Computed values

Within PBEsol+DMFT, corundum-type Ti2O3 in R-3c (+3% uniaxial strain along [1-100], other dimensions held) is found to have a coefficient of the T-linear term in the electronic heat capacity of 5.960 mJ/(mol K²).
Within PBEsol+DMFT, Ti2I5Br in Amm2 is found to have a coefficient of the T-linear term in the electronic heat capacity of 47.304 mJ/(mol K²).
Hf<sub>4</sub>Ru<sub>5</sub>Zn in P4/mmm (at 5 GPa) was studied in PBEsol+DMFT, where its coefficient of the T-linear term in the electronic heat capacity equals 9.37 mJ/(mol K²).
Within PBEsol+DMFT, HfVInN in P-3m1 is found to have a coefficient of the T-linear term in the electronic heat capacity of 5.372 mJ/(mol K²).
Ti2In2P in R-3m was studied in PBEsol+DMFT, where its coefficient of the T-linear term in the electronic heat capacity equals 8.390 mJ/(mol K²).
Within PBEsol+DMFT, the (11-20) face of SrCoGe<sub>2</sub> in R-3m (8.0 Å film) is found to have a coefficient of the T-linear term in the electronic heat capacity of 12.748 mJ/(mol K²).
Within PBEsol+DMFT, Hf<sub>4</sub>RhCd in P4/mmm is found to have a coefficient of the T-linear term in the electronic heat capacity of 9.936 mJ/(mol K²).
Within PBEsol+DMFT, TaNbS<sub>4</sub> in P2/m is found to have a coefficient of the T-linear term in the electronic heat capacity of 7.260 mJ/(mol K²).
FeNiAs in P-62m was studied in PBEsol+DMFT (remark: not the ground state), where its coefficient of the T-linear term in the electronic heat capacity equals 43.38 mJ/(mol K²).
TaW<sub>2</sub>Ti in Pm was studied in PBEsol+DMFT, where its coefficient of the T-linear term in the electronic heat capacity equals 10.632 mJ/(mol K²).
Within PBEsol+DMFT, Ni<sub>5</sub>CuP in P4/mmm is found to have a coefficient of the T-linear term in the electronic heat capacity of 17.234 mJ/(mol K²).
HfNb<sub>2</sub>C<sub>2</sub> in R-3m was studied in PBEsol+DMFT, where its coefficient of the T-linear term in the electronic heat capacity equals 3.420 mJ/(mol K²).
Within PBEsol+DMFT, Ir3NiSi2 in I-42d is found to have a coefficient of the T-linear term in the electronic heat capacity of 7.962 mJ/(mol K²).
Within PBEsol+DMFT, Pt<sub>5</sub>NiGe<sub>3</sub> in Amm2 is found to have a coefficient of the T-linear term in the electronic heat capacity of 5.544 mJ/(mol K²).
B2 CoHf was studied in PBEsol+DMFT, where its coefficient of the T-linear term in the electronic heat capacity equals 8.748 mJ/(mol K²).
The (10-10) face of HfPdSi in P-62m (7.6 Å film) was studied in PBEsol+DMFT, where its coefficient of the T-linear term in the electronic heat capacity equals 3.393 mJ/(mol K²).
Within PBEsol+DMFT, MgTaNi2 in P4/mmm is found to have a coefficient of the T-linear term in the electronic heat capacity of 5.500 mJ/(mol K²).
Within PBEsol+DMFT, L12 NiPt3 in Pm-3m is found to have a coefficient of the T-linear term in the electronic heat capacity of 27.584 mJ/(mol K²).
Within PBEsol+DMFT, Y3Ru2Zn in P4/mmm (remark: doubtful: the k-mesh, or the interpolation on it, may be too coarse) is found to have a coefficient of the T-linear term in the electronic heat capacity of 10.914 mJ/(mol K²).
Nb<sub>2</sub>WS<sub>6</sub> in C2/m was studied in PBEsol+DMFT, where its coefficient of the T-linear term in the electronic heat capacity equals 6.381 mJ/(mol K²).
Within PBEsol+DMFT, Ni3N in P6322 is found to have a coefficient of the T-linear term in the electronic heat capacity of 8.080 mJ/(mol K²).
Within PBEsol+DMFT, Ta<sub>2</sub>Ir<sub>5</sub>Co in Amm2 is found to have a coefficient of the T-linear term in the electronic heat capacity of 9.248 mJ/(mol K²).
iron dicarbide (FeC2) in Pmmn was studied in PBEsol+DMFT, where its coefficient of the T-linear term in the electronic heat capacity equals 8.349 mJ/(mol K²).
CoPtNi<sub>3</sub> in R3m was studied in PBEsol+DMFT, where its coefficient of the T-linear term in the electronic heat capacity equals 76.65 mJ/(mol K²).